Simulation summary

When SrW4O12 [Im-3m] is calculated with r2SCAN+U, the absorptive part ε_2 of the interband dielectric function averaged from 800 to 2500 nm is 1.1.
When Y3Mo2N6 [I4/mmm] is calculated with DFT-r2SCAN, the absorptive part ε_2 of the interband dielectric function averaged from 800 to 2500 nm is 16.
We ran DFT-r2SCAN on Hf1 Mg1 Pt6 [P4/mmm] and found that its absorptive part ε_2 of the interband dielectric function averaged from 800 to 2500 nm is 29.
When Co1 Pt1 Rh1 [I4mm] is calculated with DFT-r2SCAN, the absorptive part ε_2 of the interband dielectric function averaged from 800 to 2500 nm is 64.
We ran DFT-r2SCAN on Al1 Co3 Fe2 [Cmmm] and found that its absorptive part ε_2 of the interband dielectric function averaged from 800 to 2500 nm is 17.
We ran DFT-r2SCAN on Ba2 In1 Pd6 Sn1 [C2/m] and found that its absorptive part ε_2 of the interband dielectric function averaged from 800 to 2500 nm is 25.
We ran DFT-r2SCAN on Fe17 Th2 [R3̄m] and found that its absorptive part ε_2 of the interband dielectric function averaged from 800 to 2500 nm is 44.
When P2 Sb1 Sc4 [Cmcm] is calculated with DFT-r2SCAN, the absorptive part ε_2 of the interband dielectric function averaged from 800 to 2500 nm is 14.
We ran DFT-r2SCAN on As1 C2 In1 Zr4 [P6̄m2] and found that its absorptive part ε_2 of the interband dielectric function averaged from 800 to 2500 nm is 19.
When Al1 Hf3 Pd1 Pt2 Zn2 [Amm2] is calculated with DFT-r2SCAN, the absorptive part ε_2 of the interband dielectric function averaged from 800 to 2500 nm is 26.
We ran DFT-r2SCAN on La1 Ru2 Y2 [P4/mbm] and found that its absorptive part ε_2 of the interband dielectric function averaged from 800 to 2500 nm is 44.
When Ca3 Pt1 Si3 [C2/m] is calculated with DFT-r2SCAN, the absorptive part ε_2 of the interband dielectric function averaged from 800 to 2500 nm is 15.